DFT results

DFT (PBEsol) run on ZnMnBa₂O₂SeS (P3m1, trigonal) finished: conventional cell volume (16 atoms) = 350.2 Å³